{"compound": "Cd4ZnTe5", "space_group": "R3m", "system": "Sm on Cd's site, site 3a at 0 0 0, in the growth that favours it most", "method": "r2SCAN+rVV10 with HSE06 band edges", "formation energy with Fermi level in mid gap [eV]": 1.07}
{"compound": "LaSrAsSe", "space_group": "#160", "system": "selenium-on-arsenic antisite (SeAs), in the growth that favours it most", "method": "r2SCAN+rVV10 with HSE06 band edges", "formation energy with Fermi level in mid gap [eV]": -0.43}
{"compound": "LiMg4Os2H13", "space_group": "P63/mmc", "system": "Mg on Os's site, in equilibrium with the phases into which the crystal would decompose", "method": "r2SCAN with HSE06 band edges", "formation energy with Fermi level in mid gap [eV]": 2.84}
{"compound": "CuLaTeS", "space_group": "#14", "system": "fluorine at the sulfur position (FS), in the growth that favours it most", "method": "r2SCAN with HSE06 band edges", "formation energy with Fermi level in mid gap [eV]": 1.46}
{"compound": "Ga2Mg2SeS4", "space_group": "#164", "system": "magnesium vacancy (VMg), in the growth that favours it most", "method": "r2SCAN+rVV10 with HSE06 band edges", "formation energy with Fermi level in mid gap [eV]": 1.46}
{"compound": "2H-SnS2", "space_group": "P-3m1", "system": "Sb on Sn's site, in the growth that favours it most", "method": "r2SCAN+rVV10 with HSE06 band edges", "formation energy with Fermi level in mid gap [eV]": 0.19}
{"compound": "AlZnON", "space_group": "#26", "system": "nitrogen vacancy (VN), in equilibrium with the phases into which the crystal would decompose", "method": "r2SCAN with HSE06 band edges", "remark": "further charges may be stable", "formation energy with Fermi level in mid gap [eV]": 2.97}
{"compound": "SnBaSi3O9", "space_group": "#188", "system": "nitrogen at the oxygen position (NO), site 6k at 0.42 0.28 0.25, in the growth that favours it most", "method": "r2SCAN with HSE06 band edges", "remark": "further charges may be stable", "formation energy with Fermi level in mid gap [eV]": 2.84}